First-principles data

formula	symmetry	functional	remark	result
LiLaMn2O6	Pmc2_1, orthorhombic	r2SCAN	-	volume of the unit cell 208.8 Å³; number of formula units Z 2
ordered GaP0.6As0.4	Cm, monoclinic	PBEsol	-	volume of the unit cell 421.5 Å³; number of atoms in the cell 20
kagome CsTi3Bi5	-	SCAN	-	volume of the unit cell 278.6 Å³; number of formula units Z 1; volume per atom 30.96 Å³
Ba2SiSSe3	P2_1/m, monoclinic	r2SCAN	-	volume of the unit cell (14 atoms) 422.5 Å³
TiPtSi	F-43m, cubic	PBEsol	-	volume of the unit cell 199.2 Å³; number of atoms in the cell 12
Nb2IrCo	R-3m, rhombohedral	PBEsol	-	volume of the unit cell (hexagonal axes, 12 atoms) 181.5 Å³; volume per atom 15.13 Å³
In2CS	P3m1, trigonal	PBEsol	-	volume of the unit cell (Z = 1) 82.38 Å³; volume per atom 20.59 Å³
HgIn2Se4	I-4	PBE	-	volume of the unit cell 416.9 Å³; number of atoms in the cell 14; volume per atom 29.78 Å³
CaBi	P6_3/mmc, hexagonal	r2SCAN	-	volume of the unit cell (Z = 2) 139.2 Å³
CuCo2Ge2	Pmma	PBE	-	volume of the unit cell (10 atoms) 129.9 Å³
rosiaite-type calcium metaantimonate	-	LDA	-	volume of the unit cell (Z = 1) 119.0 Å³
Bi3SbV4O16	P2, monoclinic	MACE-MPA-0 (machine-learned potential)	-	volume of the unit cell (24 atoms) 330.8 Å³; volume per atom 13.78 Å³
CsBi2VO6	Cc, monoclinic	r²SCAN+rVV10	-	volume of the unit cell 702.4 Å³; number of atoms in the cell 40
HgSn3S4	R-3m, rhombohedral	PBE	-	volume of the unit cell (hexagonal axes) 577.6 Å³; number of formula units Z 3
ScTiFe4	F-43m, cubic	AM05	doubtful	volume of the unit cell (24 atoms) 307.6 Å³
Cs2AuBi	Cmcm	PBEsol	-	volume of the unit cell 678.6 Å³; number of formula units Z 4
BaPdP	P-6m2, hexagonal	optB86b-vdW	-	volume of the unit cell (Z = 1) 72.12 Å³; volume per atom 24.04 Å³
C3H6N8O	P2_1/c, monoclinic	PET-OMat-S+D3(BJ) (machine-learned potential)	-	volume of the unit cell 702.2 Å³; number of formula units Z 4
Ge2SiC	P-6m2, hexagonal	LDA	-	volume of the unit cell 80.58 Å³; number of formula units Z 1; volume per atom 20.15 Å³
CdBeSSe	P3m1, trigonal	PBE	-	volume of the unit cell 85.74 Å³; number of atoms in the cell 4; volume per atom 21.44 Å³
sodium hydrogen sulfide (NaHS)	R3m, rhombohedral	r2SCAN	-	volume of the unit cell (hexagonal axes, Z = 3) 152.5 Å³
Cd2ZnS2Te	P3m1, trigonal	r²SCAN+D3(BJ)	-	volume of the unit cell (6 atoms) 155.7 Å³
MnP-type palladium monosilicide	Pnma, orthorhombic	LDA	-	volume of the unit cell (Z = 4) 114.2 Å³; volume per atom 14.28 Å³
LiAs3O8	C2/m	SevenNet-0 (machine-learned potential)	-	volume of the unit cell (24 atoms) 305.9 Å³